Q: What does r²SCAN give for SSeTe2Zn4 [P-42m, no. 111]?
A: The cell volume is 197.3 Å³ and the number of formula units Z is 1.

Task: estimate the r²SCANh result for Bi8O28Si7Zr [Cm, no. 8].
Answer: unit cell volume (88 atoms) 1243 Å³ and volume per atom 14.13 Å³

Task: estimate the PET-OMAD-S+D3(BJ) (machine-learned potential) result for CsLiSe [P4/nmm, no. 129].
Answer: unit cell volume (6 atoms) 155.4 Å³

Q: What does GGA-PBEsol give for GeMg6O8 [Fm-3m, no. 225]?
A: The cell volume V (60 atoms) is 596.1 Å³.

Q: What does HSE give for O5SiVW [C2/c, no. 15]?
A: The unit cell volume is 381.1 Å³ and the number of formula units Z is 4.

Task: estimate the r²SCAN result for TaW5 [P4/mmm, no. 123].
Answer: unit-cell volume 97.55 Å³, number of atoms in the cell 6 and volume per atom 16.26 Å³

Q: What does Stillinger-Weber (force field) give for Hg4Se3Te [P-43m, no. 215]?
A: The cell volume is 235.8 Å³, the number of formula units Z is 1 and the volume per atom is 29.48 Å³.

Q: What does GGA-PBEsol give for yttrium niobate [P2/c, no. 13]?
A: The unit-cell volume (12 atoms) is 143.1 Å³.